Calculated properties

When Cr1 Mn2 Ni1 (P4/mmm, no. 123) is calculated with PET-OMat-S (machine-learned potential), the unit cell volume is 48.70 Å³ and the number of formula units Z is 1.
We ran r2SCAN+rVV10 on S4 Sc8 Se3 (C2/m, no. 12) and found that its unit cell volume (30 atoms) is 585.0 Å³ and its volume per atom is 19.50 Å³.
We ran SevenNet-l3i5 (machine-learned potential) on Cd1 Pb1 Te2 (P3m1, no. 156) and found that its unit cell volume (4 atoms) is 167.8 Å³.
When Cs3Fe8As8 (P4/mmm) is calculated with DFT-r2SCAN, the unit cell volume (Z = 1) is 481.1 Å³.
We ran PET-MAD-S 1.6 (machine-learned potential) on CaCu2Se2 (C2/m) and found that its unit cell volume (Z = 2) is 195.6 Å³.
When Bi3 Sb1 Se6 (R3m, no. 160) is calculated with GFN1-xTB (tight binding), the unit cell volume (hexagonal axes, Z = 3) is 767.6 Å³.
We ran DFT-r2SCAN on As2 S3 Y4 (P-6m2, no. 187) and found that its unit cell volume is 230.4 Å³ and its number of formula units Z is 1.
When Li3 Te4 V1 (P-43m, no. 215) is calculated with DFT-r2SCAN (remark: doubtful: two programs disagree under PBEsol), the unit cell volume is 285.2 Å³ and the number of atoms in the cell is 8.
When Ga2SiS (I-42d) is calculated with DFT-r2SCAN, the unit cell volume (16 atoms) is 344.3 Å³.
We ran MACE-MPA-0 (machine-learned potential) on silver tellurate (Fddd, no. 70) (remark: doubtful: it relaxed to a cell whose proportions differ from the given one's by over 8%) and found that its unit cell volume is 944.0 Å³ and its number of atoms in the cell is 56.
When epsilon-indium monoselenide is calculated with PET-MAD-S 1.6+D3(BJ) (machine-learned potential), the unit cell volume is 234.0 Å³ and the number of formula units Z is 4.
We ran DFT-r2SCAN on C6 Nb7 (R-3m, no. 166) and found that its unit cell volume (hexagonal axes, Z = 3) is 465.3 Å³.
We ran MACE-MPA-0 (machine-learned potential) on La2Au6Al (P-3m1) and found that its unit cell volume is 200.0 Å³ and its number of formula units Z is 1.
When As4 Cd2 Nb1 Sb1 (Pmm2, no. 25) is calculated with revTPSS, the unit cell volume (Z = 1) is 225.7 Å³.
We ran DFT-PBEsol on Ga1 Ni9 Sc2 (P4/mmm, no. 123) and found that its unit cell volume is 141.5 Å³, its number of formula units Z is 1 and its volume per atom is 11.79 Å³.
When Co3 Rh1 Y2 (R-3m, no. 166) is calculated with DFT-PBEsol (remark: not the ground state), the unit cell volume (hexagonal axes) is 274.4 Å³ and the number of atoms in the cell is 18.
We ran DFT-HSE06 on FeNb2O6 (C2/m) and found that its unit cell volume (18 atoms) is 223.8 Å³ and its volume per atom is 12.43 Å³.
When Fe4 Mn1 Ni2 Pd1 (Pmmm, no. 47) is calculated with MACE-MPA-0 (machine-learned potential), the unit cell volume (Z = 1) is 97.76 Å³.
When InGa2Te3 (C2/m) is calculated with r2SCAN+D3(BJ), the unit cell volume is 773.9 Å³, the number of atoms in the cell is 24 and the volume per atom is 32.25 Å³.
When TlPr4Te3 (I4/mmm) is calculated with r2SCAN+rVV10, the unit cell volume (Z = 2) is 522.2 Å³.
When F6 Rb3 Y1 (Fm-3m, no. 225) is calculated with DFT-PBE, the unit cell volume is 915.6 Å³, the number of atoms in the cell is 40 and the volume per atom is 22.89 Å³.
When Ag2 Lu1 O4 (I4<sub>1</sub>/a, no. 88) is calculated with DFT-r2SCAN, the unit cell volume (Z = 4) is 342.6 Å³ and the volume per atom is 12.23 Å³.
We ran DFT-r2SCAN on Ni2Cu3Al3 (R-3m) and found that its unit cell volume (hexagonal axes) is 286.3 Å³ and its number of atoms in the cell is 24.
We ran r2SCAN+rVV10 on C<sub>9</sub>H<sub>16</sub>O (P3<sub>1</sub>, no. 144) and found that its unit cell volume is 579.5 Å³ and its number of atoms in the cell is 78.